Computed values

When Al₂CuIrRu₂ in F222, No. 22 is calculated with SCAN+rVV10, the unit-cell volume is 332.1 Å³, the number of atoms in the cell is 24 and the volume per atom is 13.84 Å³.
When BeSTe₃Zn₃ in R3m, No. 160 is calculated with DFT-PBEsol, the unit cell volume (hexagonal axes) is 577.1 Å³, the number of formula units Z is 3 and the volume per atom is 24.05 Å³.
We ran EAM (force field) on Ag₄Pd₃Pt in C222, No. 21 and found that its volume of the conventional unit cell is 248.6 Å³ and its number of formula units Z is 2.
When Zr2Ru4SnGe in P4/mmm is calculated with r2SCAN+rVV10, the unit cell volume is 126.5 Å³, the number of formula units Z is 1 and the volume per atom is 15.81 Å³.
We ran DFT (r2SCAN) on BaIn₂O₄ in P2₁/c, No. 14 and found that its unit cell volume is 828.8 Å³ and its number of atoms in the cell is 56.
When As3SbSe2Te4 in Cm is calculated with r2SCAN+D3(BJ) (remark: doubtful: the cell's symmetry or starting geometry may have kept it from a lower structure), the cell volume is 547.1 Å³ and the number of atoms in the cell is 20.
We ran DFT-PBEsol on HfO₈Zr₃ in Pmm2, No. 25 and found that its unit-cell volume is 133.2 Å³ and its number of atoms in the cell is 12.
We ran DFT (r2SCAN) on Li2LaIrH8 in P-3 and found that its unit cell volume is 112.7 Å³, its number of atoms in the cell is 12 and its volume per atom is 9.390 Å³.
We ran DFT (r2SCAN) on O₉Sr₄Ta₂ in C2/c, No. 15 and found that its unit cell volume (60 atoms) is 864.6 Å³ and its volume per atom is 14.41 Å³.
We ran DFT (r2SCAN) on AgLiSc₂Te₄ in Ima2, No. 46 and found that its conventional cell volume (Z = 4) is 860.4 Å³.
We ran CHGNet 0.3.0 (machine-learned potential) on MgZn in P6₃/mmc, No. 194 and found that its cell volume V (12 atoms) is 219.4 Å³ and its volume per atom is 18.28 Å³.
We ran SOGGA on NiIn4 in Pm-3m and found that its volume of the conventional unit cell is 117.4 Å³ and its number of atoms in the cell is 5.
When Co₄InNb in F-43m, No. 216 is calculated with DFT (r2SCAN), the unit cell volume (24 atoms) is 319.2 Å³ and the volume per atom is 13.30 Å³.
We ran MACE-MPA-0 (machine-learned potential) on gallium nitride (GaN) in R-3m, No. 166 and found that its unit cell volume (hexagonal axes) is 150.5 Å³ and its number of atoms in the cell is 12.
When AlRh₄TiZn₂ in P4/mmm, No. 123 is calculated with DFT-PBEsol, the volume of the conventional unit cell (Z = 1) is 106.7 Å³ and the volume per atom is 13.34 Å³.
When ScNiZn4 in Pmma is calculated with DFT (r2SCAN), the conventional cell volume is 179.9 Å³, the number of formula units Z is 2 and the volume per atom is 14.99 Å³.
When Au₂In₂O₃Se₃ in C2, No. 5 is calculated with DFT-PBE, the unit-cell volume (Z = 2) is 397.5 Å³.
When Ir₂NiOsTa₂Zn₂ in C222, No. 21 is calculated with DFT (r2SCAN), the unit-cell volume (Z = 6) is 696.1 Å³ and the volume per atom is 14.50 Å³.
We ran DFT-PBE on Li₃Na₃Sb₂ in P3m1, No. 156 and found that its unit cell volume is 198.9 Å³, its number of atoms in the cell is 8 and its volume per atom is 24.86 Å³.
We ran N12 on As₂O₂Se in I4/mmm, No. 139 and found that its cell volume is 137.7 Å³, its number of atoms in the cell is 10 and its volume per atom is 13.77 Å³.
When Ag₃O₇P₂ in Imma, No. 74 is calculated with DFT (r2SCAN), the unit cell volume (Z = 4) is 681.6 Å³.
We ran r2SCAN+D4 on NbSCl in R3m and found that its conventional cell volume (hexagonal axes, 9 atoms) is 176.8 Å³.
When perovskite KMgF3 in Pm-3m is calculated with PET-OMAD-S (machine-learned potential), the cell volume V is 63.59 Å³ and the number of formula units Z is 1.
When Ho₆O₁₂W in R-3, No. 148 is calculated with DFT (r2SCAN), the volume of the unit cell (hexagonal axes, Z = 3) is 753.5 Å³.
We ran r2SCAN+rVV10 on Cu₂SnTe₃ in Imm2, No. 44 and found that its volume of the unit cell is 338.6 Å³ and its number of atoms in the cell is 12.
When P₂SZn₄ in P4/mmm, No. 123 is calculated with DFT-PBE, the volume of the unit cell is 126.5 Å³, the number of atoms in the cell is 7 and the volume per atom is 18.07 Å³.
We ran DFT-PBEsol on AlAs₂NbTl in P-4m2, No. 115 and found that its unit cell volume is 117.4 Å³ and its number of atoms in the cell is 5.
When gallium(III) selenide (Ga₂Se₃) in I-42d, No. 122 is calculated with hybrid DFT (HSE06), the cell volume is 1000 Å³ and the number of atoms in the cell is 40.
We ran DFT (r2SCAN) on Al₈Pd₃Y₃ in Immm, No. 71 and found that its cell volume V is 521.6 Å³ and its number of formula units Z is 2.
We ran HSE06+D3(BJ) on 1T-palladium disulfide and found that its cell volume is 48.43 Å³ and its number of atoms in the cell is 3.
We ran MACE-MPA-0 (machine-learned potential) on LiHfIrGe in F-43m and found that its unit cell volume (16 atoms) is 242.5 Å³ and its volume per atom is 15.16 Å³.
We ran PBE+D3(BJ) on AgGaSb₂Se₅ in P3m1, No. 156 and found that its unit cell volume (9 atoms) is 209.5 Å³.